Computed values

According to r2SCAN, BaSbF5 (space group Pbcm) has a conventional cell volume of 491.4 Å³ and a number of formula units Z of 4.

At the AM05 level, Ba3 P1 (space group #193) shows a unit cell volume (8 atoms) of 404.9 Å³ and a volume per atom of 50.62 Å³.

According to r2SCAN, Hg1 Se1 Te4 Zn4 (space group #160) has a cell volume V (hexagonal axes) of 860.1 Å³ and a number of formula units Z of 3.

According to PBEsol, Ca1 Ga2 Te4 (space group #66) has a unit cell volume (28 atoms) of 844.9 Å³.

At the HSEsol level, Cu16TcB15S32 (space group P-4) shows a cell volume V of 899.2 Å³ and a number of atoms in the cell of 64.

According to r²SCAN+U, nickel(II) metavanadate (NiV2O6) (space group #55) has a volume of the conventional unit cell (Z = 4) of 443.9 Å³ and a volume per atom of 12.33 Å³.

At the r2SCAN level, Ba4Pt3Au (space group Pmm2) shows a volume of the unit cell (Z = 1) of 244.3 Å³.

At the r2SCAN level, Cl4 O2 Rb1 Re1 (space group #1) shows a cell volume V of 200.0 Å³ and a number of formula units Z of 1.

According to PBE+D3(BJ), aluminium antimonide (AlSb) has a unit cell volume of 232.2 Å³, a number of atoms in the cell of 8 and a volume per atom of 29.02 Å³.

According to r²SCAN+rVV10, KNbCl6 (space group I-4) has a unit cell volume (Z = 2) of 457.8 Å³ and a volume per atom of 28.61 Å³.

According to PBE+D3(BJ), AuAlI4 (space group R-3m) has a unit-cell volume (hexagonal axes, 18 atoms) of 558.0 Å³.

According to r2SCAN, Nb2AlC MAX phase (space group #194) has a unit-cell volume (8 atoms) of 116.3 Å³.

At the revPBE level, HfCo2Si2 (space group I4/mmm) shows a cell volume V of 136.5 Å³ and a number of formula units Z of 2.

According to r2SCAN, Ag5 As1 S5 (space group #12) has a volume of the unit cell of 423.9 Å³ and a number of atoms in the cell of 22.

At the HSE06 level, Ni1 Ta1 W1 (space group #46) shows a unit-cell volume of 175.7 Å³ and a number of atoms in the cell of 12.

At the PBEsol level, Ga1 Th2 (space group #140) shows a cell volume V (Z = 4) of 317.8 Å³.

At the r²SCAN+rVV10 level, K2 Pu1 S6 U1 (space group #14) shows a volume of the conventional unit cell (20 atoms) of 531.0 Å³.

According to PBE, Al1 N2 Sc1 (space group #8) has a volume of the unit cell of 394.8 Å³ and a number of formula units Z of 8.

At the MACE-MPA-0 (machine-learned potential) level, t-hafnium(IV) oxide shows a volume of the conventional unit cell of 67.51 Å³ and a number of atoms in the cell of 6.

At the r2SCAN level, Cu3 Na3 P2 Se8 (space group #1) shows a conventional cell volume of 380.4 Å³, a number of atoms in the cell of 16 and a volume per atom of 23.78 Å³.

According to PBEsol, Ag1 Br4 I2 Na2 Y1 (space group #1) has a unit-cell volume (Z = 1) of 325.5 Å³.

At the PBE level, Ag3 Cs3 Sb2 (space group #166) shows a unit-cell volume (hexagonal axes, Z = 3) of 937.7 Å³.

At the PET-OMat-S (machine-learned potential) level, Ba1 Cr2 S1 Sb2 (space group #123) shows a volume of the unit cell of 152.0 Å³ and a number of atoms in the cell of 6.

According to PBEsol, Bi1 Ca2 O6 Sc1 (space group #14) has a conventional cell volume (20 atoms) of 255.0 Å³.